Computed values

Q: What does DFT-r2SCAN give for tetragonal MnPtO4 in I4_1md, tetragonal?
A: The unit cell volume (Z = 4) is 240.8 Å³ and the volume per atom is 10.03 Å³.

Task: estimate the DFT (LDA) result for CsKH2I4 in I422.
Answer: unit cell volume (16 atoms) 549.6 Å³